Simulation summary

- double perovskite Ca2FeOsO6 [P21/c]: r2SCAN+U B/G 2.12, longitudinal sound velocity vL 6.89 km s⁻¹, shear-wave speed cs 3.71 km s⁻¹, average acoustic velocity 4.14 km s⁻¹, Debye temperature 548 K, minimum lattice thermal conductivity 1.6 W/m-K
- Sr2SH2 [I4/mmm]: N12 volume 18.3 Å³ per atom
- MgV4O4(PO4)4 [P-1]: r2SCAN+U hull distance 64 meV per atom, density ρ 3.43 g/cm3
- thallium niobium bromide Tl2Nb3Br9 [C2/m]: HSE06 high-frequency relative permittivity 5.37, refractive index 2.32, n_max − n_min 0.010, reflectivity below the band gap 0.158, electronic contribution to the polarizability 56.8 Å³ per formula unit
- V-Ni-Pt compound VNi6Pt2 [C2/m]: r2SCAN E_f -0.19 eV per atom
- platinum telluride Pt2Te3 [R-3m]: r2SCAN+rVV10 density ρ 10.70 g/cm3, formation energy ΔEcp relative to the most competing phases -2 meV per atom, cohesive energy (E_coh) 4.37 eV per atom, total density of states (TDOS) at EF 0.26 per eV per atom
- lutetium iridium fluoride LuIrF6 [R-3]: PBEsol (remark: doubtful) hole eff. mass (directional harmonic avg.) 4.274 mₑ
- Co2(SO4)3 [R-3c]: r2SCAN+U density of states effective mass for electrons 9.5 mₑ, effective DOS Nc (T = 300 K) 7.4e+20 cm⁻³, spacing of the two lowest conduction bands in the spin channel of the CBM 0.00 eV, effective mass of holes 2.4 mₑ, hole DOS mass mdh 2.9 mₑ, NV (300 K) 1.2e+20 cm⁻³
- MoPd2Au2 [P-3m1]: HSE12s N(E) within ~0.2 eV of EF 0.625 states/eV per atom
- Ag2ZnNiF6 [P-1]: r2SCAN+U B/G 5.90, longitudinal sound velocity vL 4.46 km s⁻¹, shear-wave speed cs 1.66 km s⁻¹, average acoustic velocity 1.88 km s⁻¹, Debye temperature 243 K, minimum lattice thermal conductivity 0.81 W/m-K
- MgPd2Ga [Fm-3m]: r2SCAN bulk elastic modulus 135 GPa
- CsPuBr6 [R-3m]: r2SCAN+U electric field gradient (EFG) Vzz at cesium nuclei -1.70 ×10²¹ V/m², Cs quadrupolar asymmetry parameter ηQ 0.02, Cs quadrupolar coupling constant CQ (absolute value) 0.141 MHz, maximum cesium nuclear quadrupole resonance (NQR) frequency 0.030 MHz, electric field gradient (EFG) Vzz at bromine nuclei 21.1 ×10²¹ V/m², Br quadrupolar asymmetry parameter ηQ 0.19